Formula, Symmetry, System, Theory, Remark, Result
alpha-vanadium(V) oxide, -, "N substituting for O (N_O), site 4e at 0.25 0.1 0.49", r2SCAN+rVV10 with HSE06 band edges, -, photoluminescence linewidth at 300 K for recombination of a valence-band hole with the defect in charge state -1 0.63 eV
2H-barium nickelate, -, Cl substituting for O (Cl_O), r2SCAN with HSE06 band edges, further charges may be stable, photoluminescence linewidth at 300 K for recombination of a valence-band hole with the defect in charge state 0 0.49 eV
FeSi₄As₄, No. 1, "Ge substituting for As (Ge_As), site 1a at 0.33 0.23 0.77", r2SCAN with HSE06 band edges, further charges may be stable, FWHM at 300 K of the luminescence from electron capture by a centre of charge 0 0.19 eV
CuP₂Se, No. 61, "P vacancy (V_P), site 8c at 0.2 0.52 1.0", r2SCAN+rVV10 with HSE06 band edges, further charges may be stable, photoluminescence linewidth at 300 K for recombination of a valence-band hole with the defect in charge state -2 0.30 eV
Zn₂GeSiN₄, No. 82, N vacancy (V_N), r2SCAN with HSE06 band edges, -, photoluminescence linewidth at 300 K for recombination of a valence-band hole with the defect in charge state 0 0.52 eV
tetragonal perovskite PTO, -, "O vacancy (V_O), site 1b at 0.5 0.5 0.84", DD-RSH-CAM, further charges may be stable, photoluminescence linewidth at 300 K for recombination of a valence-band hole with the defect in charge state +1 0.79 eV
barium metaniobate, No. 55, Mo substituting for Nb (Mo_Nb), r2SCAN with HSE06 band edges, -, photoluminescence linewidth at 300 K for recombination of a valence-band hole with the defect in charge state 0 0.65 eV
beta-Ge3N4, P63/m, Ga on Ge's site, r2SCAN with HSE06 band edges, further charges may be stable, FWHM at 300 K of the luminescence from electron capture by a centre of charge 0 0.53 eV
ordered Hf₀.₅Zr₀.₅O₂, No. 4, Hf vacancy (V_Hf), r2SCAN with HSE06 band edges, further charges may be stable, FWHM at 300 K of the luminescence from electron capture by a centre of charge -3 0.77 eV
tricalcium aluminate, No. 139, "N substituting for O (N_O), site 4e at 0 0 0.3", r2SCAN with HSE06 band edges, -, FWHM at 300 K of the luminescence from electron capture by a centre of charge 0 0.69 eV
tetragonal zircon BVO, No. 141, N substituting for O (N_O), r2SCAN with HSE06 band edges, -, FWHM at 300 K of the luminescence from electron capture by a centre of charge 0 0.65 eV
CdZn3Se4, P-4m2, interstitial Se, r2SCAN+rVV10 with HSE06 band edges, -, FWHM at 300 K of the luminescence from electron capture by a centre of charge +1 0.27 eV
tetragonal BTO, -, Eu substituting for Ba (Eu_Ba), hybrid DFT (HSE06), "By its imaginary polar vibration the perfect crystal would distort at 0 K, and these numbers are for the undistorted form", photoluminescence linewidth at 300 K for recombination of a valence-band hole with the defect in charge state 0 0.60 eV
geikielite (MgTiO3), R-3, Al on Ti's site, r2SCAN with HSE06 band edges, -, FWHM at 300 K of the luminescence from electron capture by a centre of charge 0 0.71 eV
silica, No. 20, "F substituting for O (F_O), site 8c at 0.16 0.22 0.95", r2SCAN with HSE06 band edges, -, photoluminescence linewidth at 300 K for recombination of a valence-band hole with the defect in charge state 0 1.06 eV
calcium nitride fluoride, No. 227, F self-interstitial (Fᵢ), r2SCAN with HSE06 band edges, -, FWHM at 300 K of the luminescence from electron capture by a centre of charge 0 0.47 eV